DFT results

With r²SCAN, we obtain for CdB$_2$F$_8$ (C2/c) a Cd 4d orbital occupancy per atom of 10, a normalized first moment of the occupied Cd 4d projected density of states about the VBM of -4.32 eV, a B 2p orbital occupancy per atom of 0.8, a normalized first moment of the occupied B 2p projected density of states about the VBM of -4.15 eV, a F 2p orbital occupancy per atom of 5.6 and a normalized first moment of the occupied F 2p projected density of states about the VBM of -1.95 eV. With r²SCAN, we obtain for GaPd$_2$Hf$_2$Sb (I-42d) a Ga 4p orbital occupancy per atom of 2.6, a normalized first moment of the occupied Ga 4p projected density of states about the VBM of -2.11 eV, a Sb 5s orbital occupancy per atom of 1.5, a normalized first moment of the occupied Sb 5s projected density of states about the VBM of -10.29 eV, a Sb 5p orbital occupancy per atom of 3.7 and a normalized first moment of the occupied Sb 5p projected density of states about the VBM of -3.67 eV.